First-principles data

crystal & space group & system & method & remark & result \\
\hline
Ca3Al2Si3O12 & Ia-3d & Li on Ca's site & r²SCAN with HSE06 band edges & further charges may be stable & photoluminescence linewidth at 300 K for recombination of a conduction-band electron with the defect in charge state 0 0.81 eV \\
Sc2WO6 & P4_2/mnm & point defect v_O, 4f position, fractional coordinates 0.29, 0.29, 0 & r²SCAN with HSE06 band edges & further charges may be stable & PL FWHM (300 K, hole capture, initial charge +1) 0.67 eV \\
Mg2ZnSeS2 & Cmc2_1 & point defect Ho_Zn & r²SCAN with HSE06 band edges & further charges may be stable & PL FWHM (300 K, hole capture, initial charge 0) 0.45 eV \\
RbTmO2 & R-3m & point defect N_O & r²SCAN with HSE06 band edges & - & photoluminescence linewidth at 300 K for recombination of a conduction-band electron with the defect in charge state 0 0.57 eV \\
BaAlNbO5 & C2/c & point defect Si_Al & r²SCAN with HSE06 band edges & further charges may be stable & PL FWHM (300 K, hole capture, initial charge 0) 0.62 eV \\